Calculated properties

Task: estimate the WC result for YPt2Ge2 [I4/mmm].
Answer: volume of the unit cell (Z = 2) 183.2 Å³

Q: What does r2SCAN meta-GGA give for Y₂FeCoAl₄ [Amm2, No. 38]?
A: The volume of the unit cell is 289.0 Å³ and the number of atoms in the cell is 16.

Q: What does r2SCAN meta-GGA give for MgNi₁₁ [C2/m, No. 12]?
A: The unit-cell volume is 262.3 Å³ and the number of atoms in the cell is 24.

Q: What does WC give for MgSc₄In₂HfO₁₂ [C2, No. 5]?
A: The conventional cell volume is 564.1 Å³, the number of formula units Z is 2 and the volume per atom is 14.10 Å³.

Task: estimate the r2SCAN meta-GGA result for YAg₂Al₅ [Immm, No. 71].
Answer: cell volume (16 atoms) 298.7 Å³

Task: estimate the r2SCAN meta-GGA result for SrMg₈Al₄ [I4/mmm, No. 139].
Answer: unit-cell volume 570.2 Å³ and number of formula units Z 2

Task: estimate the DFT (PBEsol) result for Ge7Si [Cm].
Answer: cell volume (16 atoms) 358.2 Å³ and volume per atom 22.39 Å³

Task: estimate the DFT (PBEsol) result for Pd₂Ni₃B₂ [C2/m, No. 12].
Answer: unit cell volume 142.0 Å³, number of atoms in the cell 14 and volume per atom 10.15 Å³

Q: What does r²SCAN+rVV10 give for LiGaS₂ [I4̄2d, No. 122]?
A: The conventional cell volume (16 atoms) is 315.2 Å³.

Task: estimate the DFT (PBEsol) result for LaMnPS [P4/nmm, No. 129].
Answer: unit cell volume (8 atoms) 143.5 Å³ and volume per atom 17.94 Å³

Task: estimate the AM05 result for Sc₃Se [Cmcm, No. 63].
Answer: unit cell volume 330.7 Å³ and number of atoms in the cell 16

Q: What does DFT (PBEsol) give for InGa₂P₃ [C222₁, No. 20]?
A: The unit-cell volume (Z = 4) is 521.8 Å³.

Task: estimate the PET-OMAD-S (machine-learned potential) result for Sn₂SeTe [R3̄m, No. 166].
Answer: unit cell volume (hexagonal axes) 343.0 Å³, number of atoms in the cell 12 and volume per atom 28.58 Å³

Task: estimate the DFT (PBEsol) result for Rb₂PbF₂I₄ [I4/mmm, No. 139].
Answer: cell volume V 656.8 Å³ and number of formula units Z 2

Task: estimate the HSE06 hybrid DFT result for PbGeSe₂ [P4/nmm, No. 129].
Answer: cell volume 214.6 Å³, number of atoms in the cell 8 and volume per atom 26.83 Å³

Task: estimate the DFT (PBEsol) result for Sc₈SnGe₃Se₄ [R3̄m, No. 166].
Answer: cell volume V (hexagonal axes) 989.5 Å³ and number of formula units Z 3

Task: estimate the r²SCAN+SOC result for BaRh3B2 [P6/mmm].
Answer: unit cell volume 84.48 Å³ and number of atoms in the cell 6

Q: What does PET-OMat-S (machine-learned potential) give for Zn2SeTe [P-4m2]?
A: The volume of the unit cell is 106.2 Å³ and the number of atoms in the cell is 4.

Q: What does r²SCAN0 give for Er₈MnAl₇O₂₄ [P1̄, No. 2]?
A: The unit cell volume (40 atoms) is 398.4 Å³.

Q: What does PET-OMat-S (machine-learned potential) give for NbIr₂Co [Cmcm, No. 63]?
A: The unit cell volume is 227.8 Å³ and the number of atoms in the cell is 16.

Q: What does PET-OMat-S (machine-learned potential) give for ScInW₂O₈ [P3̄m1, No. 164]?
A: The unit-cell volume (12 atoms) is 228.5 Å³.

Q: What does r2SCAN meta-GGA give for BeHg3Te4 [I-42m]?
A: The unit cell volume (Z = 2) is 506.5 Å³.

Task: estimate the DFT-LDA result for BaTl₂ [Imma, No. 74].
Answer: cell volume 382.5 Å³ and number of formula units Z 4

Task: estimate the r²SCAN+U result for Cs₂MnO₄ [P1̄, No. 2].
Answer: cell volume V (Z = 2) 299.6 Å³ and volume per atom 21.40 Å³